Calculated properties

Pd2PtCu9 (space group P4/mmm) by r2SCAN → single-crystal elastic constant C11 216 GPa, single-crystal elastic constant C12 155 GPa, single-crystal elastic constant C13 156 GPa, single-crystal elastic constant C33 215 GPa, single-crystal elastic constant C44 83.0 GPa, single-crystal elastic constant C66 83.6 GPa
tetragonal Tl2VCl5 (thallium vanadium chloride) (space group #123) by r2SCAN+U+rVV10 → average Bader charge of Tl 0.80 e, average Bader charge of V 1.77 e, average Bader charge of Cl -0.67 e
tetragonal MgSb2O4 (space group #135), Sb interstitial (Sb_i) by r2SCAN with HSE06 band edges (remark: further charges may be stable) → E(3+/2+) - E_VBM 1.73 eV, E_CBM - E(3+/2+) 1.69 eV, E(2+/+) - E_VBM 1.79 eV, E_CBM - E(2+/+) 1.63 eV, E(+/0) - E_VBM 2.18 eV, E_CBM - E(+/0) 1.25 eV
3R-CaGe2 (space group #166) by r2SCAN → K0 57 GPa